DFT results

SrLi2GeS4 in I-42m, H_i center, growth conditions giving the lowest defect formation energy by r²SCAN with HSE06 band edges → E_form at the VBM (q = +1) 0.14 eV, E_form at the VBM (q = -1) 4.44 eV
Ag2GaBO4 in I-4, Ga on Ag's site, site 2a at 0 0 0, in equilibrium with the phases into which the crystal would decompose by r²SCAN with HSE06 band edges (remark: further charges may be stable) → E_form at the VBM (q = +2) 0.51 eV, E_form at the VBM (q = +1) 2.44 eV, E_form at the VBM (q = 0) 4.48 eV
ordered Ga0.25Al0.75N in P-43m, Si_Ga center, growth conditions giving the lowest defect formation energy by r²SCAN with HSE06 band edges → E_form at the VBM (q = +1) -2.79 eV, E_form at the VBM (q = 0) 1.74 eV
K3SmP2O8 in P21/m, Vac_Sm center, growth conditions giving the lowest defect formation energy by r²SCAN with HSE06 band edges (remark: further charges may be stable; By its imaginary polar vibration the perfect crystal would distort at 0 K, and these numbers are for the undistorted form) → E_form at the VBM (q = +1) 6.57 eV, E_form at the VBM (q = -2) 7.23 eV, E_form at the VBM (q = -3) 9.80 eV
Ca5Ge3O11 in P-1, interstitial O, in the growth that favours it most by r²SCAN with HSE06 band edges → E_form at the VBM (q = +2) 1.21 eV, E_form at the VBM (q = +1) 1.08 eV, E_form at the VBM (q = 0) 1.78 eV, E_form at the VBM (q = -1) 4.23 eV, E_form at the VBM (q = -2) 6.96 eV
BeCd4Se5 in I-4, Se_i center, growth conditions giving the lowest defect formation energy by r²SCAN+rVV10 with HSE06 band edges → E_form at the VBM (q = +3) 1.89 eV, E_form at the VBM (q = +2) 1.19 eV, E_form at the VBM (q = +1) 1.39 eV, E_form at the VBM (q = 0) 1.86 eV, E_form at the VBM (q = -1) 4.59 eV, E_form at the VBM (q = -2) 6.48 eV
chalcopyrite GaSb0.5As0.5, As_Sb center, growth conditions giving the lowest defect formation energy by r²SCAN+rVV10 with HSE06 band edges → E_form at the VBM (q = 0) 0.03 eV
Zr2La2O7 in C2/m, F_O center, Wyckoff 2c, x = 0, y = 0, z = 0.5, in the chemical potential limit that most favors the defect by r²SCAN with HSE06 band edges (remark: further charges may be stable) → E_form at the VBM (q = +1) -3.74 eV, E_form at the VBM (q = 0) 1.17 eV, E_form at the VBM (q = -1) 6.32 eV
MgCa5Te6 in C2/m, La_Ca center, at (0, 0, 0) on Wyckoff site 2a, growth optimized to form this defect by r²SCAN+rVV10 with HSE06 band edges → E_form at the VBM (q = +1) -1.53 eV, E_form at the VBM (q = -1) 3.31 eV, E_form at the VBM (q = -2) 6.21 eV
TaLuO4 in I41/a, O_i center, growth conditions giving the lowest defect formation energy by r²SCAN with HSE06 band edges (remark: further charges may be stable) → E_form at the VBM (q = +1) 2.01 eV, E_form at the VBM (q = 0) 2.88 eV, E_form at the VBM (q = -1) 5.33 eV, E_form at the VBM (q = -2) 7.71 eV
HoLi3Sb2 in P-3m1, Mg_Li center, Wyckoff position 2d (1/3, 2/3, 0.15), most favorable growth conditions for the defect by r²SCAN with HSE06 band edges → E_form at the VBM (q = +1) 0.34 eV, E_form at the VBM (q = 0) 0.47 eV
AgBaSb in P63/mmc, Te_Sb center, growth conditions giving the lowest defect formation energy by r²SCAN+rVV10 with HSE06 band edges → E_form at the VBM (q = +1) 1.06 eV, E_form at the VBM (q = 0) 1.55 eV
PdGeO4 in C2/m, N_O center, 4i site, fractional coordinates 0.39, 0, 0.14, in equilibrium with the competing phases the host would decompose into by r²SCAN+rVV10 with HSE06 band edges → E_form at the VBM (q = +1) 3.89 eV, E_form at the VBM (q = 0) 4.31 eV, E_form at the VBM (q = -1) 6.49 eV
Pr2O2Te in I4/mmm, Sm_Pr center, growth conditions giving the lowest defect formation energy by r²SCAN with HSE06 band edges → E_form at the VBM (q = +1) 0.07 eV, E_form at the VBM (q = 0) 0.10 eV
AlK3P2 in P-1, K_i center, growth conditions giving the lowest defect formation energy by r²SCAN+rVV10 with HSE06 band edges → E_form at the VBM (q = +1) -0.27 eV
ordered ZnTe0.75Se0.25 in P-43m, Se_i center, growth conditions giving the lowest defect formation energy by r²SCAN+rVV10 with HSE06 band edges → E_form at the VBM (q = +2) 2.49 eV, E_form at the VBM (q = +1) 2.17 eV, E_form at the VBM (q = 0) 2.14 eV, E_form at the VBM (q = -2) 6.56 eV